First-principles data

Within r2SCAN+rVV10, the tetragonal Ni₃P (110)/cubic FeSi (110) interface (remark: this method failed a lab check: work of separation) is found to have an ideal work of separation of 2.96 J m-2. the cubic LiBr (100)/stannite Ag₂ZnSnS₄ (001) interface was studied in r2SCAN+rVV10, where its ideal work of separation equals 0.460 J m-2, its smallest cross-interface atomic separation equals 2.90 angstrom and its potential step due to the interface dipole equals 0.107 eV.